{"formula": "GaMg₂PN₄", "sg": "Pmn2₁", "xc": "DFT-HSE06", "κph(300 K) along a from HSE06 Boltzmann transport calculations [W/mK]": 46.63, "b-axis lattice thermal conductivity at room temperature (HSE06, phonon BTE) [W/mK]": 33.27, "HSE06 lattice thermal conductivity κ_lat in the c direction at room temperature from the phonon Boltzmann equation [W/mK]": 50.54, "Λ50 at room temperature (phonon BTE, HSE06) [nm]": 216.3, "isotopically pure mean κL at room temperature (HSE06, BTE) [W/mK]": 44.92, "four-phonon scattering fraction for heat-carrying phonons at room temperature (BTE, HSE06) [%]": 1.9}
{"formula": "MgCu4Sn-type Ni₄YMg", "xc": "DFT-r2SCAN", "softest optical mode frequency at q = 0 (negative if unstable) [cm^-1]": 151.6}
{"formula": "CeLa₃K₄S₈", "sg": "R3̄m", "xc": "r²SCAN+rVV10", "calculated band gap Eg [eV]": 0.91}
{"formula": "titanium nitride", "sg": "P6̄2m", "xc": "DFT-PBEsol", "ρ0λ along c [10⁻¹⁶ Ω m²]": 5.031}
{"formula": "CrMn₄Ti₃", "sg": "Im3̄m", "xc": "PBEsol+SOC", "remark": "doubtful", "net magnetization [μB per atom]": 0.12}
{"formula": "cubic Laves phase Co₂Nb", "case": "+3% (001) biaxial strain, out-of-plane dimension fixed", "xc": "DFT-PBEsol", "density of states N(E) averaged over approximately EF ± 0.2 eV [states/eV per atom]": 1.709, "elastic strain energy [meV atom⁻¹]": 37.81, "mean in-plane stress (negative in compression) [GPa]": 15.12}
{"formula": "AlWO4", "sg": "C2/m", "case": "W vacancy", "xc": "r²SCAN with HSE06 band edges", "remark": "further charges may be stable", "(2+/2−) transition level above the valence band [eV]": 1.45, "(2+/2−) transition level below the conduction band [eV]": 0.89}
{"formula": "LaVO₄(010)/AlAs(110) interface", "xc": "r²SCAN+rVV10", "work of separation [J/m²]": 1.27, "smallest cross-interface atomic separation [Å]": 1.84, "interface dipole barrier [eV]": -1.40}
{"formula": "HfGeSe", "sg": "P4/nmm", "case": "electrons", "xc": "r²SCAN+SOC", "remark": "The undoped crystal's own electrons and holes change the coefficient by 10 μV/K or more up to 10²⁰ per cm³ at 300 K, up to 10²¹ at 600 K and up to 10²¹ at 900 K, and the second set's often at heavier doping and lower temperature too. Those values, of which some even have their sign reversed, hang on the overlap, and on giving electrons and holes the same relaxation time. r2SCAN can close a real gap. HSE06 gives these bands no gap", "thermopower at 600 K for a doping level of 1e+18 cm⁻³ [uV/K]": 20, "thermopower at 600 K for a doping level of 1e+19 cm⁻³ [uV/K]": 18}
{"formula": "PtLa₂BaO₅", "sg": "P4/mbm", "xc": "DFT-HSE06", "calculated band gap Eg [eV]": 3.66}
{"formula": "CoNb₃B₇", "sg": "Cmcm", "xc": "DFT-r2SCAN", "elastic constant C11 [GPa]": 551, "elastic constant C12 [GPa]": 145, "elastic constant C13 [GPa]": 156, "elastic constant C22 [GPa]": 563, "elastic constant C23 [GPa]": 162, "elastic constant C33 [GPa]": 565}
{"formula": "PtFeNaO₄", "sg": "P2/m", "xc": "r²SCAN+U", "largest site-resolved magnetic moment [μB]": 4.03, "volume magnetization μ0M [T]": 0.00, "magnetic energy difference ΔE = E_other − EFM (lowest-energy other order) [meV per magnetic atom]": -3}
{"formula": "Ba₆Se₃TeS₂", "sg": "C2/m", "case": "(001) plane strained biaxially by -3%", "xc": "DFT-r2SCAN", "remark": "without LO-TO splitting", "highest-frequency Γ mode without LO–TO splitting [cm^-1]": 193}
{"formula": "Ga₂Ag₄Sr", "sg": "Cmmm", "xc": "DFT-r2SCAN", "spectral width of the hyperbolic regime [eV]": 0.00, "mean ε2 over 800–2500 nm (interband only, no Drude term)": 29}
{"formula": "PrTeCl(101) slab", "sg": "P4/nmm", "case": "top layer Te, then Cl", "xc": "r²SCAN+rVV10", "surface energy γ [J/m²]": 0.72}
{"formula": "HfErN₂", "sg": "R3̄m", "case": "V_N×, at the N-rich extreme", "xc": "DFT-r2SCAN", "formation energy E_f [eV]": 4.55}